Simulation summary

[r2SCAN+rVV10] AgPbSn2Br8 in P2/m: ΔEf = -0.73 eV per atom
[DFT-r2SCAN] Ca₈Pd₆Sr in R3̄: ΔEf = -0.55 eV per atom
[DFT-r2SCAN] Fe₂PtRh in Pmmm: ΔEf = -0.27 eV per atom
[DFT-PBEsol] Au₅CoFe₃Ni in Pm: ΔEf = 0.17 eV per atom
[DFT-HSE06] ordered Al₀.₂₅Ga₀.₇₅S in C2: ΔEf = -0.72 eV per atom
[DFT-r2SCAN] Ga₇Ti₃ in C2/m: ΔEf = -0.43 eV per atom
[DFT-r2SCAN] InNaO₆Se₂ in Pnma: ΔEf = -1.35 eV per atom
[r2SCAN+rVV10] Cu₂Te₃ in P2₁/m, treated as non-magnetic: ΔEf = -0.02 eV per atom
[DFT-HSE06] Cu₄ScZn in F4̄3m: ΔEf = -0.22 eV per atom
[DFT-r2SCAN] In₂Pd₈Se in Immm: ΔEf = -0.39 eV per atom
[DFT-r2SCAN] La₂Pd₃RhSn₂ in P3m1: ΔEf = -0.85 eV per atom
[DFT-r2SCAN] BaIrO₃ in Cmcm: ΔEf = -1.75 eV per atom